Calculated properties

crystal	space group	theory	remark	result
CaLu2Co9	R-3m	DFT-r2SCAN	-	unit-cell volume (hexagonal axes, 36 atoms) 514.8 Å³
Ti4MoPd	P4/mmm	DFT-r2SCAN	-	volume of the conventional unit cell (6 atoms) 96.06 Å³; volume per atom 16.01 Å³
tetragonal CuNaCl₂	No. 123	AM05	-	unit-cell volume 74.49 Å³; number of formula units Z 1
tetragonal AlNiPt₂Co₂	No. 99	EAM (force field)	doubtful: it relaxed to a cell whose proportions differ from the given one's by over 8%	volume of the conventional unit cell 78.66 Å³; number of formula units Z 1
monoclinic Zn₂SrRb₂S₄	No. 12	vdW-DF2	-	volume of the unit cell (18 atoms) 514.7 Å³; volume per atom 28.59 Å³
rhombohedral Ga₂Ti₅N₃	No. 166	PET-OMat-S (machine-learned potential)	-	volume of the unit cell (hexagonal axes) 373.9 Å³; number of atoms in the cell 30; volume per atom 12.46 Å³
tetragonal Ti₂HfPb₃O₉	No. 123	DFT-PBEsol	-	unit cell volume (Z = 1) 190.5 Å³
trigonal Ru₃Al₂Zr	No. 164	DFT-PBE	-	cell volume (Z = 1) 90.09 Å³
orthorhombic TiCoSbO₆	No. 35	r2SCAN+U	-	volume of the unit cell 370.1 Å³; number of formula units Z 4
rhombohedral LaSrAsS	No. 160	DFT-r2SCAN	-	unit cell volume (hexagonal axes, Z = 3) 348.8 Å³; volume per atom 29.07 Å³
monoclinic In₃GaSb₂PAs	No. 6	DFT-r2SCAN	-	conventional cell volume 235.8 Å³; number of atoms in the cell 8; volume per atom 29.48 Å³
cubic lithium bismuthide	-	PET-MAD-S 1.6 (machine-learned potential)	-	volume of the unit cell 300.0 Å³; number of atoms in the cell 16
Ti2NiLi5	I4/mmm	r2SCAN+rVV10	-	unit cell volume (Z = 2) 241.0 Å³; volume per atom 15.06 Å³
orthorhombic CsClF₂	No. 58	DFT-PBEsol	-	unit cell volume (Z = 2) 209.2 Å³
monoclinic VTaP₂O₁₀	No. 8	DFT-PBEsol	-	volume of the unit cell (28 atoms) 343.3 Å³
orthorhombic FeGeOS	No. 19	DFT-r2SCAN	-	unit cell volume (16 atoms) 285.9 Å³